Computed values

With optB88-vdW, we obtain for CaZnO2 in Pmmn a hole effective mass (harmonic mean over directions) of 0.890 mₑ.